[r2SCAN+rVV10] NiZn3S5 (P-6m2, hexagonal): M_tot = 0.00 μB per formula unit
[r²SCAN] AgNdAs2 (P4/nmm, tetragonal) (remark: 4f moments left out): M_tot = 0.00 μB per formula unit